{"compound": "Ba4GaTaO8", "space_group": "Cmmm", "method": "MACE-MPA-0 (machine-learned potential)", "unit-cell volume [Å³]": 457.0, "number of formula units Z": 2}
{"compound": "Al3CoTi2", "space_group": "R-3m", "method": "r2SCAN meta-GGA", "unit-cell volume (hexagonal axes) [Å³]": 262.4, "number of formula units Z": 3}
{"compound": "Ag2CdGeSTe3", "space_group": "Cm", "method": "DFT (PBEsol)", "unit-cell volume (Z = 2) [Å³]": 458.4}
{"compound": "CoFe5Pt4", "space_group": "Pmmm", "method": "r2SCAN meta-GGA", "unit-cell volume (10 atoms) [Å³]": 134.9}
{"compound": "B3Li12Si2", "space_group": "P6/mmm", "method": "DFT (PBE)", "unit-cell volume (17 atoms) [Å³]": 238.2, "volume per atom [Å³]": 14.01}
{"compound": "Y4ThN5", "space_group": "I4/m", "method": "r2SCAN meta-GGA", "unit-cell volume (20 atoms) [Å³]": 305.0}
{"compound": "GaP4Si2Zn", "space_group": "C2", "method": "r²SCAN+rVV10", "unit-cell volume [Å³]": 2461, "number of formula units Z": 16}
{"compound": "Y2TaCo2", "space_group": "Immm", "method": "r2SCAN meta-GGA", "unit-cell volume (10 atoms) [Å³]": 191.9}
{"compound": "OSiZr", "space_group": "P4/nmm", "method": "DFT (PBE)", "unit-cell volume [Å³]": 80.18, "number of formula units Z": 2}
{"compound": "L12 MgPt3", "method": "PET-MAD-S 1.6 (machine-learned potential)", "unit-cell volume (4 atoms) [Å³]": 60.69}
{"compound": "IrO6Pr2Sc", "space_group": "P21/c", "method": "r2SCAN meta-GGA", "unit-cell volume [Å³]": 255.8, "number of atoms in the cell": 20}
{"compound": "NiPtRu2", "space_group": "P-6m2", "method": "DFT-LDA", "unit-cell volume (4 atoms) [Å³]": 51.41, "volume per atom [Å³]": 12.85}
{"compound": "BBeMo", "space_group": "I41md", "method": "r2SCAN meta-GGA", "unit-cell volume (12 atoms) [Å³]": 111.6, "volume per atom [Å³]": 9.300}
{"compound": "Al4AsP2Sb", "space_group": "P-42m", "method": "DFT (PBEsol)", "unit-cell volume [Å³]": 184.7, "number of atoms in the cell": 8, "volume per atom [Å³]": 23.09}
{"compound": "Co5W", "space_group": "Cmmm", "method": "r2SCAN meta-GGA", "unit-cell volume [Å³]": 135.4, "number of atoms in the cell": 12, "volume per atom [Å³]": 11.29}
{"compound": "Ba2SrIr", "space_group": "Immm", "method": "r²SCAN+rVV10", "unit-cell volume (8 atoms) [Å³]": 362.0}
{"compound": "AgAl3", "space_group": "P-3m1", "method": "DFT (PBEsol)", "unit-cell volume (Z = 1) [Å³]": 65.09}
{"compound": "tantalum diarsenide", "space_group": "C2/m", "method": "DFT-LDA", "unit-cell volume (12 atoms) [Å³]": 207.8, "volume per atom [Å³]": 17.32}
{"compound": "Se3Sn4Te", "space_group": "R-3m", "method": "r²SCAN+rVV10", "unit-cell volume (hexagonal axes) [Å³]": 671.0, "number of formula units Z": 3}
{"compound": "Rb2LiAlAs2", "space_group": "Ibam", "method": "r²SCAN+rVV10", "unit-cell volume [Å³]": 631.7, "number of atoms in the cell": 24, "volume per atom [Å³]": 26.32}
{"compound": "O8RbV3", "space_group": "P21/m", "method": "r²SCAN+rVV10", "unit-cell volume [Å³]": 319.9, "number of atoms in the cell": 24, "volume per atom [Å³]": 13.33}
{"compound": "Cu2MoZr5", "space_group": "I4/mmm", "method": "MACE-MPA-0 (machine-learned potential)", "unit-cell volume [Å³]": 306.0, "number of atoms in the cell": 16}
{"compound": "O6TiZn2Zr", "space_group": "R3", "method": "rigid-ion Morse (force field)", "unit-cell volume (hexagonal axes) [Å³]": 330.4, "number of formula units Z": 3}
{"compound": "Heusler InMgPd2", "method": "PET-OMat-S (machine-learned potential)", "unit-cell volume (16 atoms) [Å³]": 273.6}